First-principles data

[r2SCAN+U] Fe2PdP4O14 (space group #14): main component V_zz of the EFG tensor at Fe = 2.70 ×10²¹ V/m², quadrupole asymmetry parameter for iron = 0.54
[r2SCAN] AlSr2HO3 (space group #107): main component V_zz of the EFG tensor at Al = 1.46 ×10²¹ V/m², quadrupole asymmetry parameter for aluminum = 0.00, absolute value of the nuclear quadrupole coupling constant of aluminum = 5.18 MHz, Al NQR frequency ν_NQR (highest line) = 1.55 MHz, main component V_zz of the EFG tensor at H = 0.066 ×10²¹ V/m², quadrupole asymmetry parameter for hydrogen = 0.00